Calculated properties

DFT (PBEsol) predicts that ZrPt2Si2 in Fmmm has a conventional cell volume of 316.6 Å³, a number of formula units Z of 4 and a volume per atom of 15.83 Å³. r2SCAN+rVV10 gives Ti3W4 in No. 42 a conventional cell volume (28 atoms) of 449.3 Å³ and a volume per atom of 16.05 Å³. DFT (PBE) gives orthorhombic perovskite NaVF3 a conventional cell volume of 253.0 Å³ and a number of atoms in the cell of 20. MACE-MPA-0 (machine-learned potential) predicts that TaW2Sn in No. 40 has a conventional cell volume (16 atoms) of 275.8 Å³ and a volume per atom of 17.24 Å³. PET-OMat-S (machine-learned potential) gives SrZnO2 in No. 123 a conventional cell volume of 57.12 Å³ and a number of formula units Z of 1. r2SCAN+rVV10 gives NbW2Se2S3Cl in No. 6 a conventional cell volume (Z = 2) of 350.1 Å³. r2SCAN+rVV10 predicts that C4H8N2O2S in No. 2 has a conventional cell volume (34 atoms) of 310.4 Å³. Hartree-Fock predicts that LaNbO4 in P4/nbm has a conventional cell volume of 173.8 Å³, a number of atoms in the cell of 12 and a volume per atom of 14.48 Å³.